1. chromium ruthenium chloride (CrRuCl₆) (space group R3): r²SCAN+U+rVV10 total magnetic moment 0.00 μB/formula unit
2. Mo2MnGa (space group Fm-3m): PBEsol total magnetic moment 0.00 μB/formula unit
3. Co₃Ta₃Ge₂Si (space group P6̄2m): PBE (remark: another spin order may be lower) total magnetic moment 1.32 μB/formula unit
4. intermetallic LuNi (space group Pnma): r2SCAN total magnetic moment 0.00 μB/formula unit
5. cubic perovskite rubidium cadmium fluoride: r2SCAN total magnetic moment 0.00 μB/formula unit
6. intermetallic Fe₅Rh (space group C2/m): PBEsol+SOC total magnetic moment 13.89 μB/formula unit
7. FeBr2 (space group P-3m1): LDA (remark: in its own antiferromagnetic order) total magnetic moment 0.00 μB/formula unit
8. SnHgAg₂TeSe₃ (space group P1): r²SCAN+rVV10 total magnetic moment 0.00 μB/formula unit
9. FeOs2VO8 (space group Cmcm): r2SCAN (remark: another spin order may be lower) total magnetic moment 3.95 μB/formula unit
10. copper aluminum tin selenide (CuAlSnSe₄) (space group I4̄): r²SCAN+rVV10 total magnetic moment 0.00 μB/formula unit
11. rubidium lead vanadium chloride (RbPb₂VCl₈) (space group P2/m): r²SCAN+U+rVV10 total magnetic moment 0.00 μB/formula unit
12. nickel zirconium oxide (Ni₂ZrO₄) (space group P1): r²SCAN+U total magnetic moment 1.3 μB/formula unit
13. Hg2Ta2O7 (space group Imma): r2SCAN total magnetic moment 0.00 μB/formula unit
14. calcium manganese aluminum oxide (CaMnAl₂O₆) (space group P2₁/c): r²SCAN+U (remark: the magnetic order is undecided) total magnetic moment 3.0 μB/formula unit
15. intermetallic Re₃Ni₂Ir (space group Pmma): r2SCAN total magnetic moment 0.00 μB/formula unit
16. potassium platinum scandium oxide (KPt₂ScO₆) (space group Cmcm): r2SCAN total magnetic moment 0.00 μB/formula unit
17. indium aluminum copper oxide (InAlCuO₄) (space group R3m): HSE06 (remark: another spin order may be lower) total magnetic moment 1.00 μB/formula unit
18. sodium iron sulfide (Na₆FeS₄) (space group P6₃mc): PBEsol (remark: other calculations of this phase find no net moment) total magnetic moment 4.00 μB/formula unit
19. terbium copper telluride (TbCu₃Te₃) (space group R3̄): r2SCAN (remark: 4f moments left out) total magnetic moment 0.00 μB/formula unit
20. intermetallic Pd₈Be₇Zn (space group Pm3̄m): r2SCAN total magnetic moment 0.00 μB/formula unit
21. tin(II) bromide iodide (SnIBr) (space group P2₁/c): rev-vdW-DF2 total magnetic moment 0.00 μB/formula unit
22. zirconia (ZrO₂) (space group Pca2₁): r2SCAN total magnetic moment 0.00 μB/formula unit
23. TiNiSi-type CoMnSi: r2SCAN total magnetic moment 4.0 μB/formula unit
24. Ca3Ni4Sn4 (space group I-43m): r2SCAN total magnetic moment 1.46 μB/formula unit